First-principles data

With r²SCAN, we obtain for Ca2MgAu6 (space group P-3m1, #164) a mean imaginary part of the interband dielectric function from 800 to 2500 nm of 33.
Calculations on Mg2CuGa3 (space group Pmm2, #25) with r²SCAN yield a mean imaginary part of the interband dielectric function from 800 to 2500 nm of 22.